{"compound": "PdVO4", "space_group": "I4_1md, no. 109", "method": "r2SCAN", "magnetic moment [μB/atom]": 0.00}
{"compound": "Nb3Mn3C", "space_group": "Fd-3m, no. 227", "method": "PBEsol", "magnetic moment [μB/atom]": 0.38}
{"compound": "FePt2Hg", "space_group": "P4/mmm, no. 123", "method": "optB88-vdW", "magnetic moment [μB/atom]": 0.89}
{"compound": "CdHfF6", "space_group": "Fm-3m", "method": "r2SCAN", "magnetic moment [μB/atom]": 0.00}